Calculated properties

With vdW-DF3-opt1, we obtain for NbMoV$_{2}$C$_{2}$ (niobium molybdenum vanadium carbide) in P4mm, No. 99 a unit cell volume of 70.07 Å³, a number of atoms in the cell of 6 and a volume per atom of 11.68 Å³.
Calculations on intermetallic Hf$_{6}$VIr$_{5}$ in Cmmm, No. 65 with r2SCAN yield a unit cell volume (24 atoms) of 414.2 Å³ and a volume per atom of 17.26 Å³.
With PBEsol, we obtain for ordered LaI$_{2.25}$Br$_{0.75}$ in Pm, No. 6 a unit cell volume (16 atoms) of 577.1 Å³ and a volume per atom of 36.07 Å³.
With PBE+D3(BJ), we obtain for Nb1 S7 Se1 W3 in P3m1, No. 156 a unit cell volume of 215.3 Å³, a number of atoms in the cell of 12 and a volume per atom of 17.94 Å³.
Calculations on Br1 K10 N3 in P-6m2, No. 187 with PET-OMAD-S (machine-learned potential) yield a unit cell volume (14 atoms) of 497.7 Å³.
With PBEsol, we obtain for Br1 Ca3 Cl2 Sb1 in P4/mmm, No. 123 a unit cell volume (Z = 1) of 208.9 Å³.
With r2SCAN+rVV10, we obtain for Mn3 Sb1 Te3 in P6$_{3}$/m, No. 176 a unit cell volume (Z = 2) of 376.3 Å³.
With r2SCAN, we obtain for intermetallic IrCo$_{7}$ in Fm-3m, No. 225 a unit cell volume of 368.5 Å³ and a number of formula units Z of 4.
With r2SCAN, we obtain for F2 I1 K3 in P-3m1, No. 164 a unit cell volume (Z = 1) of 153.8 Å³.
Calculations on ordered BiI$_{2.5}$Br$_{0.5}$ in P1, No. 1 with PET-OMAD-S+D3(BJ) (machine-learned potential) yield a unit cell volume of 294.7 Å³ and a number of atoms in the cell of 8.
Calculations on CoAs in P63/mmc with r2SCAN yield a unit cell volume of 53.80 Å³ and a number of formula units Z of 2.
Calculations on intermetallic In$_{8}$Pb$_{2}$Sn in R-3m, No. 166 with r2SCAN yield a unit cell volume (hexagonal axes) of 906.2 Å³ and a number of atoms in the cell of 33.
With MS0, we obtain for intermetallic SrPt$_{2}$ZnAl in I-4m2, No. 119 a unit cell volume (10 atoms) of 195.6 Å³ and a volume per atom of 19.56 Å³.
With r2SCAN, we obtain for L12 YPt$_{3}$ in Pm-3m, No. 221 a unit cell volume (4 atoms) of 68.92 Å³ and a volume per atom of 17.23 Å³.
With HSE06, we obtain for CrSn$_{2}$TaO$_{8}$ (chromium tin tantalum oxide) in Immm, No. 71 a unit cell volume (48 atoms) of 548.5 Å³.
With r2SCAN+rVV10, we obtain for Cu4 S1 Te3 in I-42m, No. 121 a unit cell volume of 358.1 Å³, a number of formula units Z of 2 and a volume per atom of 22.38 Å³.
Calculations on Al1 Cu2 Ga1 Mg28 O32 in Cmmm, No. 65 with r2SCANh yield a unit cell volume of 1184 Å³ and a number of formula units Z of 2.
Calculations on Se2 Te2 Ti5 in C2/m, No. 12 with PET-OMat-S (machine-learned potential) yield a unit cell volume of 359.6 Å³, a number of atoms in the cell of 18 and a volume per atom of 19.98 Å³.
With PBE, we obtain for RhCoAs in Pnma a unit cell volume of 158.0 Å³, a number of formula units Z of 4 and a volume per atom of 13.17 Å³.
With PET-OMat-S (machine-learned potential), we obtain for CdLa$_{5}$S$_{8}$ (cadmium lanthanum sulfide) in I-4, No. 82 a unit cell volume (Z = 2) of 670.6 Å³.
Calculations on H4 In3 O4 Tl1 in P1, No. 1 with rVV10 yield a unit cell volume (Z = 1) of 191.8 Å³.
With PBEsol, we obtain for DyAlO3 in R-3c a unit cell volume (hexagonal axes) of 302.3 Å³, a number of atoms in the cell of 30 and a volume per atom of 10.08 Å³.
With PET-MAD-S 1.6 (machine-learned potential), we obtain for Al3 Cu1 Ge2 Sc2 Y1 in Amm2, No. 38 a unit cell volume (18 atoms) of 322.0 Å³ and a volume per atom of 17.89 Å³.
Calculations on Mg$_{2}$AlCr$_{3}$O$_{8}$ (magnesium aluminum chromium oxide) in R-3m, No. 166 with r2SCAN yield a unit cell volume (hexagonal axes, 42 atoms) of 424.6 Å³.
Calculations on CaH2 in P42/mnm with PET-OMAD-S (machine-learned potential) yield a unit cell volume (6 atoms) of 91.15 Å³ and a volume per atom of 15.19 Å³.
Calculations on O7 P2 Th1 in P-1, No. 2 with r2SCAN yield a unit cell volume of 1379 Å³, a number of atoms in the cell of 80 and a volume per atom of 17.24 Å³.
Calculations on CaBe$_{2}$P$_{2}$ (calcium beryllium phosphide) in P-3m1, No. 164 with r2SCAN yield a unit cell volume of 80.54 Å³ and a number of formula units Z of 1.
With PET-OMat-S (machine-learned potential), we obtain for intermetallic MoAg in Pm-3m, No. 221 a unit cell volume (Z = 1) of 33.29 Å³ and a volume per atom of 16.64 Å³.
Calculations on BaY$_{2}$Te$_{4}$ (barium yttrium telluride) in Pnma, No. 62 with r2SCAN+rVV10 yield a unit cell volume of 989.5 Å³ and a number of atoms in the cell of 28.
Calculations on Ti$_{2}$CoP (titanium cobalt phosphide) in Amm2, No. 38 with SevenNet-0 (machine-learned potential) yield a unit cell volume of 110.2 Å³ and a number of atoms in the cell of 8.
With r2SCAN, we obtain for SnSi2Ge3 in Imm2 a unit cell volume (Z = 2) of 281.8 Å³.
With PBEsol, we obtain for Al4 As4 Ga1 Sb1 in Cm, No. 8 a unit cell volume of 481.9 Å³, a number of formula units Z of 2 and a volume per atom of 24.09 Å³.